| Crystal | Symmetry | Method | Result |
|---|---|---|---|
| Mn2S6O21 | R3, #146 | r2SCAN | cell volume (hexagonal axes, Z = 3) 1337 Å³ |
| WMo2Pt | P4/mmm, #123 | r2SCAN | unit-cell volume (4 atoms) 61.75 Å³ |
| B1 CaO | - | LDA | cell volume V (Z = 4) 105.2 Å³; volume per atom 13.14 Å³ |
| SrGe4Se2S3 | Immm, #71 | PET-OMAD-S (machine-learned potential) | unit-cell volume (20 atoms) 434.9 Å³ |
| Sr4Bi2O | I4/mmm, #139 | HSE06 | cell volume V 441.7 Å³; number of formula units Z 2 |
| Tl2Pb2TeO6 | C2/m, #12 | r2SCAN | unit-cell volume 424.2 Å³; number of formula units Z 2 |
| Pt4I3Br9 | P1 | PET-OMat-S+D3(BJ) (machine-learned potential) | unit cell volume (16 atoms) 450.4 Å³ |
| Cm(OH)3 | P63/m, #176 | r2SCAN | volume of the unit cell (14 atoms) 132.0 Å³; volume per atom 9.430 Å³ |